Calculated properties

Crystal  Symmetry  Case  Functional  Remark  Result
rhombohedral Ir$_2$Ge$_3$  R$\bar{3}$c, #167  -  r2SCAN  -  net moment 0.00 μB per atom
orthorhombic CuZnBi  Cmcm, #63  -  r2SCAN+rVV10  doubtful: two programs disagree under rVV10  lattice constant b 19.23 Å
trigonal Ni$_2$Pt  P$\bar{3}$m1, #164  -  PBEsol+SOC  -  density of states within about 0.4 eV of the Fermi level 1.497 states/eV per atom; largest spin moment on one atom 0.723 μB; largest orbital moment on one atom, in size 0.060 μB
trigonal CsLuMo$_2$O$_8$  P$\bar{3}$m1, #164  -  r2SCAN  -  mean Bader basin volume (Cs) 36.4 Å³; mean Bader basin volume (Lu) 12.0 Å³; mean Bader basin volume (Mo) 11.6 Å³; mean Bader basin volume (O) 19.6 Å³
tetragonal Tl$_2$NbCl$_6$  I4/mmm, #139  -  r2SCAN+rVV10 shifted to the HSE06 gap  -  refractive index at long wavelengths 2.06; electronic permittivity 4.23; refractive index at 589 nm 2.13; birefringence at long wavelengths 0.075; birefringence at 589 nm 0.091; onset of direct absorption at 1 per μm 2.99 eV
monoclinic Y$_3$Ru$_2$Sn$_3$  C2/m, #12  -  r2SCAN  -  plasma frequency 3.25 eV; rms Fermi velocity 4.47 ×10⁵ m/s; resistivity times mean free path 22.5 ×10⁻¹⁶ Ω m²; lowest plasma frequency 2.75 eV; highest plasma frequency 3.80 eV; resistivity times mean free path along best axis 18.6 ×10⁻¹⁶ Ω m²
tetragonal NaDyO$_2$  I4$_1$/amd, #141  -  r2SCAN  4f levels left out  energy above hull 0.0 meV/atom; density 6.69 g/cm³
monoclinic BaTeSe$_3$  P2$_1$/m, #11  -  r2SCAN+rVV10 shifted to the HSE06 gap  -  refractive index at 589 nm (at 3° from c) 2.85; refractive index at 589 nm (nearly perpendicular to the bc plane) 3.29; refractive index at 589 nm (along b) 4.11
PtAg  Pmmn  -  mBEEF  -  volume 15.8 Å³ per atom
tetragonal PtPd$_9$Au$_2$  P4/mmm, #123  neutral point defect V$_{Pd}$ (site 3 of 4), 24-atom supercell, referenced to the pure elements  PET-OMat-S (machine-learned potential)  -  defect formation energy 0.98 eV
ScMgPdGa  F-43m  -  r2SCAN  -  colour CIELAB (L*) 71; colour CIELAB (a*) 9; colour CIELAB (b*) 17; colour CIELAB (C*) 19
monoclinic SrCaAl  C2/m, #12  -  r2SCAN  -  elastic constant (C44) 18.5 GPa; elastic constant (C55) 10.4 GPa; elastic constant (C66) 12.9 GPa; elastic constant (C15) 5.2 GPa; elastic constant (C25) -0.8 GPa; elastic constant (C35) -3.2 GPa
monoclinic Na$_3$Hg$_2$F$_8$  C2/m, #12  -  r2SCAN  -  magnetisation 0.063 T; spin polarisation at Fermi level -100 %
hexagonal HoAgSn  P6$_3$mc, #186  -  r2SCAN  -  field gradient Vzz (Ag) 1.18 ×10²¹ V/m²; field gradient's asymmetry (Ag) 0.00; field gradient Vzz (Sn) 5.85 ×10²¹ V/m²; field gradient's asymmetry (Sn) 0.00
rock-salt neodymium nitride (100) grown on cubic germanium(100)  -  -  r2SCAN+rVV10 with HSE06 band edges  4f levels left out  valence offset (film less substrate) -0.365 eV; conduction offset (film less substrate) -0.541 eV
MnAuAl  P63/mmc  -  r2SCAN  -  net moment 0.00 μB per atom